{"compound": "Cu interstitial at the interface between Si0.75Ge0.25 and the Si(001) substrate", "system": "0.84·10¹⁴ at./cm²", "method": "r2SCAN", "remark": "the alloy is an ordered stand-in", "interface segregation energy E_seg with respect to bulk Si [eV]": -0.02, "ΔE_seg (Si0.75Ge0.25 bulk → interface) [eV]": -0.07}
{"compound": "C49-TiSi2(010)/Si(001):Y_Ti, interface site", "system": "0.84·10¹⁴ at./cm²", "method": "r2SCAN", "remark": "the contact is strongly strained; an idealized interface; this method failed its lab check", "interface segregation energy relative to bulk C49-TiSi2 [eV]": -1.79}
{"compound": "S in place of Si at the interface of Ti5Si3(10-11) on Si(001)", "system": "1.69×10¹⁴ per cm²", "method": "r2SCAN", "remark": "another sort of site lies lower; the contact is strongly strained; a lone dopant may differ; an idealized interface; this method failed its lab check", "ΔE_seg (Ti5Si3 bulk → interface) [eV]": -0.22}
{"compound": "Sn_Si substitutional impurity at the CoSi2(110)∥Si(110) interface", "system": "0.8·10¹⁴ at./cm²", "method": "r2SCAN", "remark": "the contact is strongly strained; an idealized interface; this method failed its lab check", "interface segregation energy E_seg with respect to bulk Si [eV]": -0.16, "ΔE_seg (CoSi2 bulk → interface) [eV]": -1.06}